DFT results

r2SCAN meta-GGA predicts that HgNa2GeS4 (No. 82) has a cell volume of 401.8 Å³ and a number of formula units Z of 2.
r2SCAN+U gives HfCo2ZnO6 (No. 4) a cell volume (40 atoms) of 405.2 Å³.
r2SCAN+D3(BJ) predicts that TiO3 (No. 63) has a cell volume of 163.7 Å³ and a number of formula units Z of 4.
DFT-LDA gives TaS2 (No. 166) a cell volume (hexagonal axes, Z = 3) of 166.3 Å³.
PBE+D3(BJ) predicts that GaInSSe (No. 187) has a cell volume of 202.3 Å³ and a number of formula units Z of 2.
DFT (PBEsol) predicts that AlRh (No. 67) has a cell volume (Z = 8) of 219.0 Å³ and a volume per atom of 13.69 Å³.
r2SCAN+U gives MoSrLiF6 (No. 149) a cell volume (9 atoms) of 130.0 Å³ and a volume per atom of 14.45 Å³.
SevenNet-l3i5 (machine-learned potential) gives PdCuAgCo (No. 156) a cell volume of 187.2 Å³, a number of formula units Z of 3 and a volume per atom of 15.60 Å³.
DFT (PBE) gives NiPtCoMn (No. 47) a cell volume (Z = 1) of 50.72 Å³.
DFT (PBEsol) predicts that BaAg2SiS3Se (P1) has a cell volume of 183.6 Å³ and a number of formula units Z of 1.
r2SCAN meta-GGA gives V2O5 (Cc) a cell volume (28 atoms) of 533.1 Å³.
DFT (PBEsol) predicts that PbGeO4 (No. 30) has a cell volume of 137.6 Å³ and a number of formula units Z of 2.